Calculations on MnF2·2H2O (space group Imm2) with r2SCAN+rVV10 yield a volume of the unit cell of 149.2 Å³ and a number of formula units Z of 2. With PET-MAD-S 1.6 (machine-learned potential), we obtain for LaVN2F2 (space group Imma) a volume of the unit cell (Z = 4) of 390.3 Å³ and a volume per atom of 16.26 Å³. With hybrid DFT (HSE06), we obtain for Ag3Ga (space group Pm-3m) a volume of the unit cell (Z = 1) of 69.32 Å³. With DFT (r2SCAN), we obtain for Y2AuIn (space group Amm2) a volume of the unit cell (8 atoms) of 206.0 Å³. With r2SCAN+D3(BJ)-ATM, we obtain for CaSnP2O8 (space group C2/m) a volume of the unit cell of 299.0 Å³ and a number of atoms in the cell of 24. Calculations on MnFe2CoPt4 (space group P4/mmm) with DFT (r2SCAN) yield a volume of the unit cell of 111.7 Å³ and a number of formula units Z of 1. With DFT (PBEsol), we obtain for Zr2CrMnFe2 (space group C2/m) a volume of the unit cell (12 atoms) of 166.5 Å³. Calculations on LaCuZnP2 (space group P3m1) with DFT (PBE) yield a volume of the unit cell of 97.60 Å³ and a number of atoms in the cell of 5. With DFT (PBEsol), we obtain for ZrWO5 (space group Pm) a volume of the unit cell of 95.26 Å³, a number of formula units Z of 1 and a volume per atom of 13.61 Å³. Calculations on 2H-WSeS (space group P63mc) with r2SCAN+D4 yield a volume of the unit cell (Z = 2) of 116.6 Å³ and a volume per atom of 19.43 Å³. With GFN1-xTB (tight binding), we obtain for In5PAs3Sb (space group Imm2) a volume of the unit cell of 579.2 Å³ and a number of atoms in the cell of 20. With r2SCAN+rVV10, we obtain for Ag2GaIO6 (space group R3) a volume of the unit cell (hexagonal axes) of 384.3 Å³, a number of atoms in the cell of 30 and a volume per atom of 12.81 Å³. With vdW-DF3-opt1, we obtain for Pt (space group I4/mmm) a volume of the unit cell of 30.75 Å³ and a number of atoms in the cell of 2. Calculations on WRu2Ni2 (space group Fmm2) with DFT (r2SCAN) yield a volume of the unit cell (20 atoms) of 256.6 Å³. With MACE-MPA-0 (machine-learned potential), we obtain for Zr4FeRu3Co16 (space group P-43m) a volume of the unit cell of 311.7 Å³ and a number of atoms in the cell of 24. With PET-OMAD-S (machine-learned potential), we obtain for Sc6Sn2N (space group Fm-3m) a volume of the unit cell (Z = 4) of 696.7 Å³. Calculations on ZrWSe2Te2 (space group P2/m) with optB86b-vdW yield a volume of the unit cell of 148.0 Å³ and a number of formula units Z of 1. With DFT (r2SCAN), we obtain for FeCoTe2 (space group P-3m1) a volume of the unit cell of 68.75 Å³ and a number of atoms in the cell of 4. Calculations on Ru4Ni2AlIn5 (space group I4/mmm) with DFT (PBEsol) yield a volume of the unit cell of 367.4 Å³ and a number of formula units Z of 2. With DFT (r2SCAN), we obtain for SrTaIr (space group P4/nmm) a volume of the unit cell of 154.1 Å³ and a number of formula units Z of 2. Calculations on NdCuSi (space group P6_3/mmc) with HISS yield a volume of the unit cell of 121.3 Å³ and a number of atoms in the cell of 6. With DFT (PBEsol), we obtain for TaNbMoP3 (space group Amm2) a volume of the unit cell of 361.1 Å³ and a number of atoms in the cell of 24. Calculations on cubic CsLiMoO4 with DFT (r2SCAN) yield a volume of the unit cell (28 atoms) of 595.8 Å³. With DFT (PBEsol), we obtain for TiCuB (space group P-3m1) a volume of the unit cell of 67.93 Å³ and a number of atoms in the cell of 6.